First-principles data

## ZrS3 (space group P21/m), point defect P_{S}, site multiplicity 2, Wyckoff letter e, coordinates 0.03 0.25 0.83
DFT-HSE06 results
transition level above valence band (0/-1): 1.29 eV
transition level below conduction band (0/-1): 0.69 eV